Calculated properties

CrOF [Pmn21] was studied in r²SCAN+U, where its magnetic moment per formula unit equals 0.00 μB. Within r2SCAN, Pd2Ni [P4/mmm] is found to have a net magnetic moment of 1.6 μB/formula unit. Within r2SCAN, CuTi4O2 [Cmcm] is found to have a total magnetic moment per formula unit of 0.00 μB. Zn2Cu5Ge [I4/mmm] was studied in revTPSS, where its net moment equals 0.00 μB/formula unit. Cd2PCl [Pna21] was studied in r²SCAN+rVV10, where its total spin moment per formula unit equals 0.00 μB. RuK2F6 [P-3m1] was studied in HSE06 (remark: other calculations of this phase find no net moment), where its magnetic moment equals 2.00 μB per formula unit. Within r²SCANh, CoEu2Si2O7 [P-421m] is found to have a magnetic moment of 11.00 μB/formula unit. Fe3Co2Ni [P2/m] was studied in LDA (remark: another spin order may be lower), where its total spin moment equals 11.60 μB/formula unit. CuNd2CsS4 [Cmcm] was studied in HSE06 (remark: 4f moments left out), where its net moment equals 0.00 μB/formula unit. Bi4Te5S [R-3m] was studied in rev-vdW-DF2, where its magnetic moment equals 0.00 μB/formula unit. Within r2SCAN, BiPbO2F [Cm] is found to have a magnetic moment of 0.00 μB per formula unit. Within PBEsol, PtNi2PdFe [P1] (remark: another spin order may be lower) is found to have a net moment of 4.86 μB/formula unit. Within GAM, NiPt4Fe5 [Pmmm] is found to have a magnetic moment per formula unit of 17.54 μB. MnRaS3 [P63/mmc] was studied in r2SCAN, where its magnetic moment equals 0.00 μB per formula unit. Within r2SCAN, Fe2Cs2As2O9 [P-1] is found to have a total magnetic moment per formula unit of 0.00 μB. In2Zn3Mg3N2S6 [Pca21] was studied in r2SCAN, where its total magnetic moment equals 0.00 μB per formula unit.